Computed values

## PbMgAsO4F in C2/c
DFT (PBEsol) results
volume of the unit cell (Z = 4): 424.7 Å³

## InAsO3 in #160
DFT (PBEsol) results
volume of the unit cell (hexagonal axes, 15 atoms): 233.7 Å³

## YGa2Al2N5 in #8
PET-OMAD-S+D3(BJ) (machine-learned potential) results
volume of the unit cell (20 atoms): 196.0 Å³

## Heusler Ni2TiGa in #225
vdW-DF2 results
volume of the unit cell: 219.2 Å³
number of formula units Z: 4
volume per atom: 13.70 Å³

## CdCl2 in #166
PET-MAD (a learned potential that was trained on r2SCAN), at its own relaxed structure and not DFT's results
volume of the unit cell (hexagonal axes): 232.6 Å³
number of atoms in the cell: 9
volume per atom: 25.84 Å³

## Ca2BiNbO6 in R-3
MACE-MPA-0 (machine-learned potential) results
volume of the unit cell (hexagonal axes): 437.6 Å³
number of formula units Z: 3
volume per atom: 14.59 Å³

## AgGaSTe in Cc
HSE06 hybrid DFT results
volume of the unit cell (Z = 4): 415.9 Å³

## MgY3N in #221
HSE06 hybrid DFT results
volume of the unit cell (Z = 1): 116.2 Å³

## BaSi4 in #139
DFT (PBEsol) results
volume of the unit cell (10 atoms): 208.6 Å³

## SrN3I in #11
r2SCAN meta-GGA results
volume of the unit cell (Z = 2): 206.6 Å³

## In2AlP3 in #156
GFN1-xTB (tight binding) results
volume of the unit cell (6 atoms): 147.7 Å³

## ZrTe2 in #164
PBE+D3(BJ) results
volume of the unit cell (3 atoms): 85.07 Å³
volume per atom: 28.36 Å³

## SrLa8ThAl2N5 in #123
r2SCAN meta-GGA results
volume of the unit cell: 408.7 Å³
number of atoms in the cell: 17
volume per atom: 24.04 Å³

## IrO2 in #136
r2SCAN meta-GGA results
volume of the unit cell (Z = 2): 63.66 Å³

## Pb3SnSe4 in #12
PET-MAD-S 1.6 (machine-learned potential) results
volume of the unit cell: 465.4 Å³
number of formula units Z: 2

## MgMnAu2 in #225
WC results
volume of the unit cell (Z = 4): 264.3 Å³
volume per atom: 16.52 Å³

## B2 CoAl in Pm-3m
PET-OMat-S (machine-learned potential) results
volume of the unit cell (2 atoms): 23.18 Å³

## Ge3Sn in #187
PET-MAD-S 1.6 (machine-learned potential) results
volume of the unit cell: 208.8 Å³
number of atoms in the cell: 8
volume per atom: 26.10 Å³

## MgHgSn2As4 in I-4
DFT (PBEsol) results
volume of the unit cell (16 atoms): 444.8 Å³

## CdRh2In in Fm-3m
mBEEF results
volume of the unit cell (Z = 4): 259.3 Å³

## SnSi4C5 in #8
DFT (PBE) results
volume of the unit cell: 230.0 Å³
number of atoms in the cell: 20
volume per atom: 11.50 Å³

## KSbF6 in #63
DFT (PBE) results
volume of the unit cell: 879.4 Å³
number of formula units Z: 4

## MoW2Al6 in #21
EAM (force field) results
volume of the unit cell: 296.3 Å³
number of atoms in the cell: 18
volume per atom: 16.46 Å³

## BeZnSnPbAs4 in #82
r2SCAN meta-GGA results
volume of the unit cell (16 atoms): 388.9 Å³